Calculated properties

GeSnC3 in R-3m / r2SCAN+rVV10 / unit cell volume (hexagonal axes) 375.8 Å³ / number of atoms in the cell 30 / volume per atom 12.53 Å³
triclinic Cu3Mo2O9 in P-1, triclinic / r2SCAN / conventional cell volume (Z = 2) 376.3 Å³
hexagonal molybdenum ditelluride / rev-vdW-DF2 / cell volume V (6 atoms) 153.8 Å³
tetragonal SrAu8Zn4 in I4/mmm, tetragonal / r2SCAN / unit cell volume 462.3 Å³ / number of atoms in the cell 26
D019 titanium trialuminide / LDA / cell volume V 120.5 Å³ / number of atoms in the cell 8
trigonal NiCu5 in P-3m1, trigonal / PBEsol / volume of the conventional unit cell 67.36 Å³ / number of formula units Z 1
monoclinic Cu2PbO2 in C2/c, monoclinic / LDA / cell volume 280.7 Å³ / number of formula units Z 4
orthorhombic Cs2Zn(N3)4 in Pca21, orthorhombic / r2SCAN / cell volume V 1102 Å³ / number of atoms in the cell 60 / volume per atom 18.36 Å³
RbF·2H2O in Fmm2 / r2SCAN / cell volume 710.4 Å³ / number of formula units Z 8 / volume per atom 11.10 Å³
cubic SrHfF6 in Fm-3m, cubic / r2SCAN / unit-cell volume 690.1 Å³ / number of formula units Z 4 / volume per atom 21.57 Å³
In2Al3NAs4 in R3m / GFN1-xTB (tight binding) / cell volume (hexagonal axes, 30 atoms) 648.2 Å³
monoclinic RhCuTe4 in P2/m, monoclinic / PET-OMat-S (machine-learned potential) / unit cell volume 153.4 Å³ / number of formula units Z 1
tetragonal TiRh2Al3 in P4/mmm, tetragonal / rSCAN / cell volume V (Z = 1) 85.10 Å³ / volume per atom 14.18 Å³
cubic Cd6HfO8 in Fm-3m, cubic / r2SCAN / unit cell volume 827.4 Å³ / number of formula units Z 4 / volume per atom 13.79 Å³
tetragonal HfSc3Ga4Sb4 in I4mm, tetragonal / HSE06 / unit cell volume (Z = 2) 527.3 Å³
monoclinic CaLa2HfAs4 in P2/m, monoclinic / r2SCAN+rVV10 / cell volume 205.1 Å³ / number of formula units Z 1 / volume per atom 25.64 Å³
ZrO in C2/m / MACE-MPA-0 (machine-learned potential) / conventional cell volume (20 atoms) 278.6 Å³
rhombohedral ordered MgSe0.2Te0.8 in R3m, rhombohedral / PBEsol / unit cell volume (hexagonal axes) 955.7 Å³ / number of atoms in the cell 30 / volume per atom 31.86 Å³
vacancy-ordered double perovskite cesium hexachloroplatinate / r2SCAN / conventional cell volume (36 atoms) 1105 Å³
rhombohedral Sb2Te3 in R-3m / optPBE-vdW / cell volume V (hexagonal axes) 515.8 Å³ / number of atoms in the cell 15
tetragonal ZrTiMoRh in P4mm, tetragonal / r2SCAN / conventional cell volume (4 atoms) 66.52 Å³
monoclinic ordered SnS1.5Se0.5 in Pm, monoclinic / LDA / unit cell volume (6 atoms) 135.4 Å³
tetragonal WF4 (tungsten tetrafluoride) in I4/mmm, tetragonal / rVV10 / volume of the unit cell (Z = 2) 127.7 Å³
Lu2MnNiO6 in P21/c / PBE+U / unit cell volume 214.4 Å³ / number of formula units Z 2
trigonal U3Sb2Te in P-3m1, trigonal / r2SCAN+rVV10 / cell volume 186.0 Å³ / number of formula units Z 1
cubic Sr2ScAlO6 in Fm-3m, cubic / r2SCAN / unit cell volume 491.9 Å³ / number of atoms in the cell 40
tetragonal NiPtNbO6 in P42nm, tetragonal / r2SCAN+U / volume of the conventional unit cell (Z = 2) 198.7 Å³
trigonal TiNb2N3 in P-3m1, trigonal / PBEsol / unit cell volume 60.45 Å³ / number of formula units Z 1 / volume per atom 10.07 Å³
Cs3CoFeO5 in Ama2 / r2SCAN+U / cell volume (Z = 4) 888.8 Å³
cubic Li2AgSn in F-43m, cubic / PET-MAD-S 1.6 (machine-learned potential) / unit cell volume (Z = 4) 279.6 Å³
hexagonal Mn2AsP in P-6m2, hexagonal / r2SCAN / unit cell volume 62.48 Å³ / number of formula units Z 1
tetragonal NiW8 in I4/mmm, tetragonal / PBEsol / conventional cell volume (Z = 2) 274.0 Å³